DFT results

- La$_2$Pd$_3$InSn$_4$ [P-4m2, no. 115]: r²SCAN ε$_1$ at 633 nm 0.35, imaginary part of the relative permittivity at 633 nm 22
- LiBa$_2$Fe$_2$N$_3$ [C2/c, no. 15]: r²SCAN net magnetic moment μ 0.00 μB per atom
- CuMoO$_4$ (copper(II) molybdate) [P-1, no. 2]: r²SCAN elastic modulus c$_{11}$ 240 GPa, elastic modulus c$_{12}$ 49.0 GPa, elastic modulus c$_{13}$ 115 GPa, elastic modulus c$_{22}$ 60.3 GPa, elastic modulus c$_{23}$ 63.9 GPa, elastic modulus c$_{33}$ 228 GPa
- Ca$_4$In$_2$N [I4$_1$/amd, no. 141], (103) slab, outermost layer Ca$_2$In, subsurface Ca$_2$InN: r²SCAN E$_{surf}$ 0.90 J/m2
- Hg$_2$BeTe$_3$ [Cmc2$_1$, no. 36]: r2SCAN+rVV10 and r2SCAN frequency of the strongest IR mode 426 cm⁻¹, integrated IR intensity (strongest peak) 302 km/mol, total integrated IR intensity 1292 km/mol, maximum polar LO phonon wavenumber 450 cm⁻¹
- ScHfZnIn [P4mm]: r²SCAN Sc 3d PDOS per atom integrated over occupied states 2.0, centroid of the occupied Sc 3d PDOS (E$_F$ = 0) -1.59 eV, Hf 5d PDOS per atom integrated over occupied states 3.4, centroid of the occupied Hf 5d PDOS (E$_F$ = 0) -1.91 eV, Zn 3d PDOS per atom integrated over occupied states 9.9, centroid of the occupied Zn 3d PDOS (E$_F$ = 0) -7.35 eV
- SnTi$_3$S$_8$ [C2/m, no. 12]: rVV10 (remark: without LO-TO splitting) highest-frequency Γ mode without LO–TO splitting 362 cm⁻¹
- YSc3Ga2N6 [P2/m]: SevenNet-0+D3(BJ) (machine-learned potential) frequency of the lowest Γ-point optical mode (negative values denote imaginary frequencies) 66.16 cm⁻¹
- Pd$_3$ZnSb [P2$_1$/m, no. 11]: r²SCAN heat of formation -0.43 eV per atom
- MnGa$_2$Se$_4$ (manganese gallium selenide) [P-42m, no. 111]: r2SCAN+rVV10 elastic modulus c$_{11}$ 69.1 GPa, elastic modulus c$_{12}$ 48.3 GPa, elastic modulus c$_{13}$ 31.5 GPa, elastic modulus c$_{33}$ 60.5 GPa, elastic modulus c$_{44}$ 25.5 GPa, elastic modulus c$_{66}$ 44.0 GPa
- Sr$_2$PtI [P2$_1$/m, no. 11]: HSE06 theoretical E$_g$^SOC 0.00 eV
- CuHg$_2$BS$_4$ [I-4, no. 82], ε_[100] = +1.5%, uniaxial: GGA-PBEsol (remark: without LO-TO splitting) highest-frequency Γ mode without LO–TO splitting 611 cm⁻¹
- Sc$_4$GeSe$_3$ [I4/mmm, no. 139], face: (0 0 1): r²SCAN surface energy γ of the (001) face with its energetically favored termination 0.51 J/m2
- Na$_3$NpO$_4$(O$_2$) [P2$_1$/c, no. 14]: r2SCAN shifted to the HSE06 gap long-wavelength refractive index 1.88, high-frequency dielectric constant 3.53, refractive index at 589 nm 1.96, long-wavelength Δn 0.063, birefringence at 589 nm 0.077, optical absorption edge at 1 μm⁻¹ (direct transitions only) 2.66 eV
- Rh$_3$IrGa$_4$ [P4/mmm, no. 123]: r²SCAN free-carrier plasma frequency 5.05 eV, √⟨v_F²⟩ 5.86 ×10⁵ m/s, bulk resistivity × electron mean free path 14.4 ×10⁻¹⁶ Ω m²
- Rb$_3$Tb$_3$ZrS$_8$ [R-3m, no. 166]: r2SCAN+rVV10 shifted to the HSE06 gap long-wavelength refractive index 2.21, high-frequency dielectric constant 4.88, refractive index at 589 nm 2.35, long-wavelength Δn 0.146, birefringence at 589 nm 0.197, optical absorption edge at 1 μm⁻¹ (direct transitions only) 3.03 eV
- MnP-type nickel germanide, dilute Si impurity: r²SCAN (remark: it replaces Ge; with a chemical potential of -0.23 eV for the replaced atom) enthalpy of solution from the pure element -0.58 eV
- PdNi$_2$Ga [P4/mmm, no. 123], with the lattice vectors of PdNi$_2$Al: BLYP average DOS within approximately ±0.2 eV of the Fermi level 0.925 states/eV per atom, Fermi velocity averaged over the Fermi surface 2.428 10⁵ m/s, spin polarization near the Fermi level -53.78 %, maximum atom-resolved spin moment 0.352 μ_B
- CsDyZnTe$_3$ [Cmcm, no. 63]: rVV10 (remark: 4f levels left out) theoretical min. direct gap 1.24 eV [expt.: band gap = 2.12 eV (orthorhombic, approximate)]
- Cs2Ni2RhS4 [Fmmm]: r2SCAN+rVV10 heat of formation -0.86 eV per atom
- ScHfRh [P4/nmm]: r²SCAN unscreened Drude plasma energy 3.64 eV, minimum Drude plasma frequency over polarization directions 2.73 eV, first (lowest) plasmon energy 13.22 eV, percentage of solar radiation absorbed by an opaque slab 45 %, luminous transmittance T$_{lum}$ for a 10 nm thin film 26 %, hyperbolic spectral bandwidth Δ(ħω) 0.00 eV
- CsGaSiO$_4$ [P6$_3$, no. 173]: r²SCAN CBM effective mass 0.45 m_e
- Li$_2$MgPuS$_4$ [P2/m, no. 10]: r²SCAN net magnetic moment μ 0.00 μB per atom
- Yb$_2$Zn(SO$_4$)$_2$(TeO$_3$)$_2$ [P-1, no. 2]: r²SCAN V$_{zz}$(Zn) 4.56 ×10²¹ V/m², EFG asymmetry (Zn) 0.92, magnitude of the Zn quadrupole coupling constant 13.5 MHz, highest-frequency Zn NQR line 3.61 MHz, V$_{zz}$(Te) -48.9 ×10²¹ V/m², EFG asymmetry (Te) 0.16
- MgSe [P4/nmm]: r2SCAN+D3(BJ) average volume per atom 23.4 Å^3/atom
- LaAlH$_6$ [R-3m, no. 166]: r²SCAN (remark: has imaginary modes; without LO-TO splitting) highest-frequency Γ mode without LO–TO splitting 1685 cm⁻¹
- Nb$_4$Co$_5$Sb$_5$ [I-4, no. 82]: r²SCAN in-plane (ab) hole effective mass 4.1 m_e, m*$_h$,∥c 1.8 m_e
- C$_{11}$H$_{18}$O$_3$S$_2$ [P2$_1$, no. 4]: r2SCAN+rVV10 C 2p PDOS per atom integrated over occupied states 2.8, mean energy of the filled carbon 2p states measured from the valence band edge -5.56 eV, H 1s PDOS per atom integrated over occupied states 0.7, mean energy of the filled hydrogen 1s states measured from the valence band edge -5.59 eV, O 2p PDOS per atom integrated over occupied states 4.5, mean energy of the filled oxygen 2p states measured from the valence band edge -4.18 eV
- GaAl3P3N [Amm2]: GFN1-xTB (tight binding) frequency of the lowest Γ-point optical mode (negative values denote imaginary frequencies) 79.50 cm⁻¹
- SrHfSiO$_5$ [C2/c, no. 15], electrons as charge carriers: r2SCAN+SOC S (600 K, doping 1e+18 cm⁻³) -572 μV/K, S (600 K, doping 1e+19 cm⁻³) -376 μV/K, S (600 K, doping 1e+20 cm⁻³) -193 μV/K, S (600 K, doping 1e+21 cm⁻³) -81 μV/K
- MgZnZrO$_4$ [Imma, no. 74], (001) slab, outermost layer Zn, subsurface 2 O, from the bulk band edges: r²SCAN surface ionization potential (IP) 6.31 eV
- Ga$_8$PAs$_6$Sb [Pm, no. 6], $\mathrm{P_{Ga}}^{0}$ (site 7 of 8), 32-atom supercell: LDA theoretical highest occupied to lowest unoccupied eigenvalue gap 0.000 eV